spinel Na₂WO₄ was studied in r²SCAN+U, where its volume of the conventional unit cell (56 atoms) equals 752.1 Å³.
Cs₂SnBr₂Cl₄ [I4/mmm, #139] was studied in r2SCAN, where its unit cell volume (18 atoms) equals 606.4 Å³.
Within r2SCAN, Co₃Ni₄ [I4/mmm, #139] is found to have a unit cell volume of 148.3 Å³ and a number of formula units Z of 2.
MgZnSe2 [P3m1] was studied in SevenNet-l3i5 (machine-learned potential), where its volume of the unit cell equals 203.0 Å³, its number of formula units Z equals 2 and its volume per atom equals 25.38 Å³.
AuNiIn₈ [C222, #21] was studied in PBE, where its volume of the conventional unit cell (20 atoms) equals 487.3 Å³ and its volume per atom equals 24.37 Å³.
K2GaAlO4 [P2/m] was studied in LDA, where its unit cell volume equals 89.84 Å³ and its number of formula units Z equals 1.
Within r2SCAN, Pd₂PtAl₆ [P4/mmm, #123] is found to have a volume of the unit cell of 154.5 Å³, a number of atoms in the cell of 9 and a volume per atom of 17.17 Å³.
stannite Cu₂HgSnSe₄ was studied in PBEsol, where its unit cell volume equals 388.2 Å³ and its number of atoms in the cell equals 16.
Hf₄ZrCN₄ [Imm2, #44] was studied in MACE-MPA-0 (machine-learned potential), where its volume of the unit cell (20 atoms) equals 237.8 Å³ and its volume per atom equals 11.89 Å³.
SnO(SO₄) [C2/c, #15] was studied in HSE06, where its cell volume V (28 atoms) equals 373.0 Å³ and its volume per atom equals 13.32 Å³.
Within PBEsol, ScSi₂ [I4₁/amd, #141] is found to have a unit-cell volume (12 atoms) of 203.4 Å³.
chalcopyrite CuInSe2 [I-42d] was studied in LDA, where its unit cell volume equals 378.2 Å³ and its number of atoms in the cell equals 16.